Computed values

SCAN+rVV10 gives TlMgSbBr$_{6}$ [#162] (remark: doubtful: it relaxed to a cell whose proportions differ from the given one's by over 8%) a unit cell volume (Z = 2) of 605.2 Å³ and a volume per atom of 33.62 Å³.
BEEF-vdW gives YbBeSi [#194] a unit cell volume of 106.4 Å³ and a number of formula units Z of 2.
DFT (r2SCAN) gives K3HoOs2O9 [P-3m1] a unit cell volume (Z = 1) of 194.6 Å³.
SCAN gives CaMg$_{3}$ [#225] a unit cell volume (Z = 4) of 413.0 Å³ and a volume per atom of 25.81 Å³.
DFT (r2SCAN) gives KPbIF2 [Cmcm] a unit cell volume of 499.0 Å³ and a number of formula units Z of 4.
DFT (r2SCAN) gives high boracite (Mg$_{3}$B$_{7}$O$_{13}$Cl) a unit cell volume of 1751 Å³ and a number of formula units Z of 8.
DFT (PBEsol) gives CaFeN$_{3}$ [#63] a unit cell volume of 242.5 Å³ and a number of formula units Z of 4.
DFT (r2SCAN) gives Au$_{2}$InGaTe$_{4}$ [#23] a unit cell volume of 512.8 Å³ and a number of atoms in the cell of 16.